Computed values

GaTiSbO<sub>6</sub> (P4<sub>2</sub>nm) / r²SCAN+U / total magnetic moment per atom 0.0 μB per atom
HfZrFeCo (F-43m) / r²SCAN / total magnetic moment per atom 0.3 μB per atom